Calculated properties

The Se vacancy in monoclinic Zr3Sn2Se8 (C2/m) (site 4i at 0.38 0 0.56) was studied in HSE (remark: further charges may be stable), where its transition level above valence band (+2/+1) equals 0.90 eV, its transition level below conduction band (+2/+1) equals 0.00 eV, its transition level above valence band (+1/0) equals 0.90 eV and its transition level below conduction band (+1/0) equals 0.00 eV. F on Te's site in BiSbTe3 (R3m) (site 3a at 0 0 0.39) was studied in HSE, where its transition level above valence band (+1/0) equals 0.64 eV and its transition level below conduction band (+1/0) equals 0.00 eV. The Se vacancy in tetragonal AgMg2AlSe4 (I-42m) was studied in DD-RSH-CAM, where its transition level above valence band (+2/0) equals 1.76 eV, its transition level below conduction band (+2/0) equals 1.93 eV, its transition level above valence band (0/-1) equals 3.39 eV and its transition level below conduction band (0/-1) equals 0.30 eV. A Ga-on-Cu antisite defect in monoclinic CuGaTeSe (Cc) was studied in r2SCAN+rVV10 with HSE06 band edges (remark: further charges may be stable), where its transition level above valence band (+2/0) equals 0.85 eV and its transition level below conduction band (+2/0) equals 0.51 eV.